Simulation summary

crystal  space group  functional  excited-electron lifetime at 2 eV from one-shot GW [fs]  electron IMFP at 2 eV (G0W0) [nm]  electron IMFP at 5 eV (G0W0) [nm]  G0W0 quasiparticle lifetime of holes 2 eV below the Fermi level [fs]  inelastic scattering length of holes at 2 eV in the G0W0 approximation [nm]
KCo2As2  I4/mmm  G0W0 from r2SCAN  2.6  1.3  1.18  4.2  0.9